DFT results

PtGe (C2/m) by r2SCAN meta-GGA → absorption cross section per particle volume (C$_{abs}$/V) for a small sphere immersed in water, 400 to 700 nm 15 μm²/μm³, absorption cross section per particle volume (C$_{abs}$/V) for a small sphere immersed in water, 700 to 1350 nm 4.6 μm²/μm³